At the DFT-r2SCAN level, Na2CaMn2GeV2O12 [I4_1/acd] shows a crystal density of 4.02 g/cm³ and a cohesive energy of 5.33 eV/atom.
At the r²SCAN+U level, spinel CdFe2O4 [Fd-3m] shows a B_0 of 170 GPa.